According to r2SCAN+rVV10, Mg2HgZn2Se5 (space group I-4m2) has an in-plane electron effective mass m*_ab of 0.16 m₀ and an electron effective mass m_e* along the c direction of 0.18 m₀.
At the r2SCAN+rVV10 level, C12H24S4 (space group P21) shows an electron effective mass at 32° from the a axis of 6.3 m₀, a m_e* along b of 8.9 m₀ and an electron effective mass at 21° from [101] of 10 m₀.
According to r2SCAN+rVV10, C2H7GdO8S (space group P-1) has a m_e* at 8° from b of 25 m₀.
According to r2SCAN+U, Na2Ce3Br8 (space group P1) has an electron effective mass at 7° from the normal to the bc plane of 29 m₀.
According to DFT (r2SCAN), titanium oxyfluoride (space group P4/mmm) has an in-plane electron effective mass m*_ab of 1.1 m₀.
At the r2SCAN+rVV10 level, InAlSe3 (space group Cmc21) shows a conduction-band effective mass along a of 0.20 m₀, a m_e* along b of 0.24 m₀ and an electron effective mass m_e* along the c direction of 0.28 m₀.
According to r2SCAN+rVV10, Cs3B3Se10 (space group P-1) has a m_e* at 15° from b of 1.4 m₀, an electron effective mass at 22° from [10−1] of 4.2 m₀ and an electron effective mass at 12° from [1−11] of 9.1 m₀.
At the DFT (r2SCAN) level, Sr4TiRuO8 (space group Cmmm) shows a conduction-band effective mass along a of 34 m₀ and an electron effective mass m_e* along the c direction of 34 m₀.
At the r2SCAN+rVV10 level, K2TeI4Cl2 (space group C2/m) shows a m_e* along b of 0.24 m₀, a m_e* at 15° from c of 0.47 m₀ and an electron effective mass at 15° from the normal to the bc plane of 0.99 m₀.
According to r2SCAN+rVV10, Cs2Au2SnS4 (space group Fddd) has an electron effective mass m_e* along the c direction of 0.36 m₀, a m_e* along b of 0.46 m₀ and a conduction-band effective mass along a of 0.54 m₀.
At the DFT (r2SCAN) level, Bi3O4Br (space group Pnna) shows a conduction-band effective mass along a of 0.32 m₀, an electron effective mass m_e* along the c direction of 0.35 m₀ and a m_e* along b of 0.51 m₀.
At the r2SCAN+rVV10 level, K2AgI3 (space group Pnma) shows a m_e* along b of 0.26 m₀, a conduction-band effective mass along a of 0.37 m₀ and an electron effective mass m_e* along the c direction of 0.40 m₀.